First-principles data

[r²SCAN] Cu3TaSe3S (R3m), T = 300 K: κ_lat (a axis) = 5.2 W/(m K), b-axis lattice thermal conductivity = 5.2 W/(m K), lattice thermal conductivity along the c axis = 4.9 W/(m K)
[r²SCAN] Co7Al3 (C2/m): ħω_p = 5.40 eV, RMS Fermi velocity = 5.06 ×10⁵ m/s, product of electrical resistivity ρ and carrier mean free path λ = 11.1 ×10⁻¹⁶ Ω m², plasma frequency along the direction where it is lowest = 4.97 eV, maximum Drude plasma frequency = 5.92 eV, ρλ product along the best axis = 8.29 ×10⁻¹⁶ Ω m²
[r2SCAN+rVV10] Ca3Ni3Zn(021) surface (Cmcm), spin-unpolarized: γ_surf = 0.94 J/m²
[GGA-PBEsol] xenotime-type GdAsO4, +1.12% [110]/[001] shear strain: nearest-neighbor distance averaged over all atoms = 1.802 Å, distance from gadolinium to the closest atom in its first coordination shell = 2.322 Å, longest center-to-vertex distance in the Gd coordination polyhedron = 2.440 Å
[r²SCAN] ZrIrB2 (Pnma): ρ_calc = 10.85 g/cm^3, decomposition energy (negative if stable) = 97 meV atom⁻¹, cohesive energy of the solid = 7.09 eV per atom, total density of states (TDOS) at EF = 0.38 per eV per atom
[r2SCAN+D3(BJ)] Sr2SnO4 (P42/ncm), Ru substituting for Sn, 1 in 4: total spin moment ms of the cell = 2 Bohr magnetons, largest atomic spin magnetic moment = 1.249 Bohr magnetons
[r2SCAN + SOC] NaBeB3O6 (Pna21), mobile holes (h⁺) (remark: The holes are so heavy that they may hop rather than move in bands, which the calculation assumes): thermoelectric power at 300 K and a carrier density of 1e+18 cm⁻³ = 775 μV/K, thermoelectric power at 300 K and a carrier density of 1e+19 cm⁻³ = 576 μV/K, thermoelectric power at 300 K and a carrier density of 1e+20 cm⁻³ = 378 μV/K, thermoelectric power at 300 K and a carrier density of 1e+21 cm⁻³ = 177 μV/K
[r²SCAN] CaCu3In2 (Cmcm): formation energy per atom = -0.14 eV per atom